Calculated properties

- Y2MnNiAl4 (space group No. 38): DFT (r2SCAN) largest spin moment within a sphere 3.34 μB
- CrPd9Zn2 (space group No. 123): DFT (r2SCAN) largest spin moment within a sphere 3.35 μB
- RbNpF5 (space group No. 15): r2SCAN+U largest spin moment within a sphere 2.53 μB, mean spin splitting in the top 1 eV of filled states 0.000 eV, mean spin splitting in the bottom 1 eV of empty states 0.00 eV, best other order less best altermagnet 0.0 meV per magnetic atom
- YMn3Si2 (space group No. 12): DFT (r2SCAN) largest spin moment within a sphere 3.21 μB
- MnRu3 (space group No. 59): DFT (r2SCAN) largest spin moment within a sphere 3.21 μB
- FeNiCuGe2 (space group Pmma): DFT (r2SCAN) largest spin moment within a sphere 2.21 μB, best other order less best altermagnet -298 meV per magnetic atom
- Gd3Os (space group No. 62): DFT (r2SCAN) largest spin moment within a sphere 7.16 μB, best other order less best altermagnet -11 meV per magnetic atom
- V12AlSn3 (space group Pmmm): DFT (r2SCAN) largest spin moment within a sphere 1.45 μB